First-principles data

## Zn3BeS4 [P-4m2, No. 115], temperature: 300
Boltzmann equation in r2SCAN results
average lattice thermal conductivity at room temperature (r2SCAN): 20.2 W/m·K
lowest directional κL at room temperature (r2SCAN, phonon BTE): 17.14 W/m·K
κL anisotropy (max/min) at room temperature from the r²SCAN phonon BTE: 1.26
mean fractional phonon linewidth at room temperature from r²SCAN Boltzmann transport calculations: 1.08 %
coherence fraction κC/(κP + κC) at room temperature from r2SCAN BTE calculations: 0.56 %